Simulation summary

compound	symmetry	system	theory	surface energy per unit area [J m-2]
NiK2O2	I4/mmm	(110) surface plane, outermost layer NiK2O2, subsurface NiK2O2	r2SCAN+U	0.2
Pt4La3	R-3	(11-20) surface plane, outermost layer half a plane of Pt, subsurface La	DFT (r2SCAN)	0.9